compound, symmetry, functional, unit-cell volume (24 atoms) [Å³], volume per atom [Å³]
LiIrSn4, I4/mcm, r2SCAN, 499.7, 20.82